r²SCAN predicts that Ru2GdB2 in Fddd, no. 70 has a vib. entropy (50 K) of 13.5 J/(mol K), a vib. entropy (100 K) of 41.5 J/(mol K), a vib. entropy (200 K) of 89.5 J/(mol K), a vib. entropy (298 K) of 126.5 J/(mol K), a vib. entropy (600 K) of 203.5 J/(mol K) and a vib. entropy (1000 K) of 264.5 J/(mol K).

PBEsol+DMFT gives Al2RhIr in Fm-3m, no. 225 a linear specific heat coefficient γ of 3.484 mJ/(mol K²).

r²SCAN gives MnCrV2 in P4/mmm, no. 123 an E_above_hull of 6 meV/atom, an atomisation energy per atom of 4.13 eV per atom, an electronic DOS g(EF) of 0.54 per eV per atom, an unenhanced Sommerfeld coefficient γ of 5.12 mJ/(mol K²) and a ρ_calc of 6.82 g/cc.

PBEsol+DMFT predicts that InCu3O6 in Cmmm, no. 65 has a linear specific heat coefficient γ of 26.54 mJ/(mol K²).

PBEsol+DMFT gives CuCo3 in P-6m2, no. 187 a linear specific heat coefficient γ of 53.72 mJ/(mol K²).

r²SCAN gives In2Pd in Fm-3m, no. 225 a frequency of the lowest Γ-point optical mode (negative values denote imaginary frequencies) of 128.0 1/cm, an isotropically averaged linear thermal expansion coefficient (TEC) at 300 K of 13.88 10⁻⁶/K, a thermodynamic Grüneisen parameter γth at 300 K of 2.003, a CP(T = 300 K) of 75.48 J/(mol K) and an entropy S at T = 298.15 K of 128.04 J/(mol K).

r²SCAN gives SnMn2S4 in Fd-3m, no. 227 an E_above_hull of 51 meV/atom, an atomisation energy per atom of 3.88 eV per atom, an electronic DOS g(EF) of 0.04 per eV per atom, an unenhanced Sommerfeld coefficient γ of 0.70 mJ/(mol K²), a ρ_calc of 4.02 g/cc and a SOC-corrected formation energy of -0.798 eV per atom. In experiments on SnMn2S4 (tetragonal), the density is 4.15 g/cm³ (calculated from X-ray cell).

r²SCAN predicts that Ga2InLa5 in I4/mcm, no. 140 has an E_above_hull of 7 meV/atom, an atomisation energy per atom of 4.01 eV per atom, an electronic DOS g(EF) of 0.96 per eV per atom, an unenhanced Sommerfeld coefficient γ of 18.08 mJ/(mol K²) and a ρ_calc of 6.25 g/cc.

r²SCAN gives CoZrP in Pnma, no. 62 an isochoric molar heat capacity at 50 K of 8.7 J/(mol K), an isochoric molar heat capacity at 100 K of 32.4 J/(mol K), an isochoric molar heat capacity at 200 K of 57.3 J/(mol K), an isochoric molar heat capacity at 298 K of 66.0 J/(mol K), an isochoric molar heat capacity at 600 K of 72.3 J/(mol K) and an isochoric molar heat capacity at 1000 K of 73.8 J/(mol K).

r²SCAN predicts that Hf5La in P-62m, no. 189 has an E_above_hull of 160 meV/atom, an atomisation energy per atom of 5.80 eV per atom, an electronic DOS g(EF) of 0.86 per eV per atom, an unenhanced Sommerfeld coefficient γ of 12.12 mJ/(mol K²), a ρ_calc of 11.76 g/cc and a SOC-corrected formation energy of 0.162 eV per atom.

r²SCAN predicts that Cu3ScGe2 in C2/m, no. 12 has an E_above_hull of 55 meV/atom, an atomisation energy per atom of 4.23 eV per atom, an electronic DOS g(EF) of 0.28 per eV per atom, an unenhanced Sommerfeld coefficient γ of 3.96 mJ/(mol K²) and a ρ_calc of 7.18 g/cc.

r2SCAN, harmonic, at constant volume predicts that Al2LaN3 in Cmc2_1, no. 36 has a harmonic heat capacity CV at 298 K (r2SCAN) of 104.4 J/(mol K).

PET-MAD, harmonic, on a structure that the potential relaxed and DFT didn't predicts that InSi3N5 in Pna21 has an upper edge divided by lower edge of the lowest-frequency gap in the phonon spectrum computed with a machine-learning force field (1 without a gap) of 1.02, a zero-point energy from a machine-learned potential of 101.9 meV/atom and a MLIP vibrational entropy S_vib at 298 K of 110.7 J/(mol K).

PBEsol+DMFT predicts that IrNiRu2Sr2As4 in C222, no. 21 (-2.4% biaxial strain parallel to (010)) has a linear specific heat coefficient γ of 13.98 mJ/(mol K²).

PBEsol+DMFT predicts that Al4Pt3Ni3Co2 in Pm, no. 6 (15 GPa) has a linear specific heat coefficient γ of 33.91 mJ/(mol K²).

r²SCAN predicts that Ca2YAg9 in R-3m has an E_above_hull of 57 meV/atom, an atomisation energy per atom of 3.03 eV per atom, an electronic DOS g(EF) of 0.49 per eV per atom, an unenhanced Sommerfeld coefficient γ of 13.8 mJ/(mol K²) and a ρ_calc of 7.51 g/cc.